DFT results

With r2SCAN+rVV10, we obtain for the niobium rhodium sulfide Nb₂RhS₆ [C2/m] a heat of formation of -0.96 eV per atom. With r2SCAN, we obtain for the strontium magnesium aluminum nitride Sr₂MgAlN₃ [P4₁] a heat of formation of -1.06 eV per atom. With r2SCAN, we obtain for ordered TlTe₀.₅S₁.₅ [Pnma] a heat of formation of -0.28 eV per atom. With r2SCAN, we obtain for BaSrCa2Rh [P4/mmm] a heat of formation of -0.18 eV per atom. With r2SCAN, we obtain for Rh4Ru5 [I4/mmm] a heat of formation of 0.04 eV per atom. With BLYP, we obtain for P₂Te₅ [Fdd2] (remark: doubtful: it includes the strain energy of another functional's geometry) a heat of formation of 0.22 eV per atom. Calculations on intermetallic Zr₂Ti₂Ag [Cmmm] ((1+1) SL) with MACE-MPA-0 (machine-learned potential) yield a heat of formation of 0.01 eV per atom. With HSE06, we obtain for the lithium gallium tin sulfide LiGaSnS₄ [I4̄] (remark: doubtful: it includes the strain energy of another functional's geometry) a heat of formation of -0.83 eV per atom. Calculations on Ti4AlSiN2 [P-6m2] with r2SCAN yield a heat of formation of -1.30 eV per atom. With SevenNet-l3i5 (machine-learned potential), we obtain for C₁₆H₈F₂N₂O₂ [P2₁/c] (remark: doubtful: it includes the strain energy of another functional's geometry) a heat of formation of -0.28 eV per atom. Calculations on the hafnium zirconium platinum sulfide HfZr₄PtS₁₂ [C2/m] with LDA (remark: doubtful: it includes the strain energy of another functional's geometry) yield a heat of formation of -1.61 eV per atom. With r2SCAN, we obtain for the vanadium nickel arsenide VNiAs₂ [Pnma] a heat of formation of -0.41 eV per atom. With r2SCAN, we obtain for the tantalum gallium phosphide Ta₄GaP [P4/mcc] a heat of formation of -0.53 eV per atom. With HSE06+D3(BJ), we obtain for the niobium sulfide NbS₂ [P6̄m2] (remark: doubtful: it includes the strain energy of another functional's geometry) a heat of formation of -1.24 eV per atom. Experiment gives NbS2 (phase not stated) a formation enthalpy of -1.23 eV/atom (298.15 K). With r2SCAN, we obtain for the zirconium copper antimonide Zr₂CuSb₃ [P2₁/m] a heat of formation of -0.53 eV per atom. Calculations on HfZrS3Te [Pm] with r2SCAN+D3(BJ) yield a heat of formation of -1.65 eV per atom.